| crystal | symmetry | theory | remark | Pugh's ratio B/G | longitudinal sound velocity [km/s] | shear sound velocity [km/s] | Debye velocity [km/s] | θ_Debye [K] | minimum phonon thermal conductivity [W/(m·K)] |
|---|---|---|---|---|---|---|---|---|---|
| Y3AsP2 | I4/mmm | DFT-r2SCAN | metallic, and in good metals electrons carry most of the heat | 1.41 | 5.97 | 3.61 | 3.99 | 414 | 0.89 |